DFT results

formula, space group, method, result
EuAsTe, Pnma, DFT-PBE, magnetic moment 2.13 μB per atom
Ca2GeO4, P63mc, LAK, calculated band gap 3.45 eV